{"compound": "Li4Ho3YS8", "space_group": "#166", "method": "r²SCAN", "unit cell volume (hexagonal axes, 48 atoms) [Å³]": 969.6}
{"compound": "Ti3V2Mo", "space_group": "#65", "method": "PBEsol", "remark": "not the ground state; doubtful", "unit cell volume [Å³]": 178.9, "number of formula units Z": 2}
{"compound": "CdC2Se2", "space_group": "#7", "method": "PBEsol", "unit cell volume [Å³]": 169.1, "number of formula units Z": 2}
{"compound": "C3H9ClSi", "space_group": "P21/m", "method": "HSE06+D3", "remark": "doubtful: two programs disagree under rVV10", "unit cell volume [Å³]": 313.0, "number of formula units Z": 2}
{"compound": "YAg7Zn5", "space_group": "#44", "method": "r²SCAN", "unit cell volume (Z = 2) [Å³]": 439.1, "volume per atom [Å³]": 16.89}
{"compound": "CsCuF4", "space_group": "#140", "method": "r²SCAN", "unit cell volume [Å³]": 471.8, "number of formula units Z": 4, "volume per atom [Å³]": 19.66}
{"compound": "GeO2 (germanium dioxide)", "space_group": "#87", "method": "rigid-ion Morse (force field)", "unit cell volume (24 atoms) [Å³]": 278.1}
{"compound": "α-bismuth triborate", "space_group": "#5", "method": "revPBE", "remark": "it relaxed far from the starting structure", "unit cell volume [Å³]": 260.6, "number of formula units Z": 2}
{"compound": "Co4NiSi10", "space_group": "#12", "method": "PBE", "unit cell volume [Å³]": 386.7, "number of formula units Z": 2}
{"compound": "Ti3VSiC2", "space_group": "#63", "method": "PBEsol", "unit cell volume (28 atoms) [Å³]": 333.9, "volume per atom [Å³]": 11.92}
{"compound": "Ru4NiAl5", "space_group": "#12", "method": "r²SCAN", "unit cell volume [Å³]": 259.4, "number of atoms in the cell": 20}
{"compound": "NaNbSe2", "space_group": "P-6m2", "method": "r²SCAN", "unit cell volume (Z = 1) [Å³]": 82.28, "volume per atom [Å³]": 20.57}